Simulation summary

r²SCAN run on Ag1 Cu2 In3 (space group P31m, trigonal) finished: volume of the conventional unit cell (Z = 12) = 1385 Å³
SevenNet-l3i5 (machine-learned potential) run on Cd4 P3 Rb1 (space group C2/m, monoclinic) finished: volume of the conventional unit cell (Z = 2) = 420.0 Å³